Simulation summary

- ScInN2 (R-3m): DFT-PBEsol orientationally averaged effective hole mass (harmonic average) 0.401 m₀, Voigt–Reuss–Hill shear modulus 110.3 GPa, VRH Young's modulus 278.6 GPa, elastic modulus C$_{11}$ 384.6 GPa, elastic modulus C$_{12}$ 114.0 GPa
- Ho$_5$Si$_3$C (P6$_3$/mcm): DFT-r2SCAN ω$_p$ 1.91 eV, square root of the mean-square Fermi velocity 2.03 ×10⁵ m/s, ρ$_{0λ}$ product 30.6 ×10⁻¹⁶ Ω m², smallest principal plasma frequency 1.23 eV, maximum plasma frequency 2.82 eV, product of resistivity and electron mean free path along the most favourable axis 15.9 ×10⁻¹⁶ Ω m²
- Ir$_3$PuB$_2$ (P6/mmm), +2.4% biaxial strain in the (0001) plane: DFT-PBEsol density of electronic states g(E) within roughly 0.2 eV on either side of the Fermi level 1.035 states/eV per atom, spin polarisation near the Fermi level 88.55 %, highest spin moment of any atom 4.814 Bohr magnetons, strain energy E$_s$ 20.86 meV per atom, mean in-plane stress (negative in compression) 10.43 GPa
- Nb12IrAl3 (Pmmm), 193Ir Mössbauer spectrum: DFT-r2SCAN Ir isomer shift relative to Ir metal 1.76 mm/s